DFT results

compound	space group	method	λ_dip (reflectance) [nm]	reflectance at the dip minimum [%]
Ba2SnGe2	Cmmm, #65	r²SCAN	650	39